Computed values

Calculations on BaIn2BiSb in R-3m with r2SCAN+rVV10 yield a net magnetic moment of 0.00 μB per formula unit.
Calculations on BaNiC in P-3m1 with r²SCAN yield a net magnetic moment of 0.00 μB per formula unit.
With rev-vdW-DF2, we obtain for the lead bismuth gold sulfide Pb3BiAuS5 in Cm a net magnetic moment of 0.00 μB per formula unit.
Calculations on PtNi2 intermetallic in Cmcm with WC yield a net magnetic moment of 1.60 μB per formula unit.
Calculations on the nickel tantalum silicide Ni2TaSi in Imm2 with r²SCAN yield a net magnetic moment of 0.00 μB per formula unit.
Calculations on GdSbBr6 in R3 with r2SCAN+rVV10 (remark: the magnetic order is undecided) yield a net magnetic moment of 7.00 μB per formula unit.
Calculations on Ga2Al4O9 in P-3c1 with HSE06 yield a net magnetic moment of 0.00 μB per formula unit.
With HSEsol, we obtain for MnAuAg in I4mm a net magnetic moment of 4.36 μB per formula unit.
Calculations on the titanium vanadium oxide TiVO4 in Cmmm with PW91 yield a net magnetic moment of 1.01 μB per formula unit.
Calculations on MnSn intermetallic in P213 with MS1 (remark: another spin order may be lower) yield a net magnetic moment of 3.57 μB per formula unit.
With r²SCAN, we obtain for YCoIr intermetallic in Imma a net magnetic moment of 1.7 μB per formula unit.
Calculations on the lanthanum iron oxide La2FeO4 in Fmmm with r²SCAN (remark: not the ground state) yield a net magnetic moment of 0.00 μB per formula unit.
With r²SCAN, we obtain for the strontium thorium nitride SrThN2 in R-3m a net magnetic moment of 0.00 μB per formula unit.
With r2SCAN+rVV10, we obtain for YAlO3 in Pnma a net magnetic moment of 0.00 μB per formula unit.
Calculations on the cesium tungsten phosphide Cs2W3P3 in P-6m2 with PBE yield a net magnetic moment of 0.00 μB per formula unit.
Calculations on the praseodymium iridium chloride PrIrCl in R-3m with r2SCAN+rVV10 (remark: 4f moments left out) yield a net magnetic moment of 0.00 μB per formula unit.
With r²SCAN, we obtain for NiRhIr6 in Fm-3m a net magnetic moment of 2.69 μB per formula unit.
Calculations on the europium platinum arsenide EuPtAs in I41md with r²SCAN yield a net magnetic moment of 0.00 μB per formula unit.
Calculations on AgCo2BO4 in I-42m with TASK (remark: not the ground state) yield a net magnetic moment of 6.0 μB per formula unit.
With r²SCAN, we obtain for BeTe in F-43m a net magnetic moment of 0.00 μB per formula unit.
Calculations on TaNb3Pt4In3Ga in I222 with r2SCAN+rVV10 yield a net magnetic moment of 0.00 μB per formula unit.
With r²SCAN, we obtain for KNb4O5F in P4/mmm a net magnetic moment of 0.00 μB per formula unit.
With r2SCAN+D4, we obtain for TmOCl in R-3m (remark: 4f moments left out) a net magnetic moment of 0.00 μB per formula unit.
With r²SCAN, we obtain for the sodium silver lead fluoride Na2AgPbF8 in P4 a net magnetic moment of 0.00 μB per formula unit.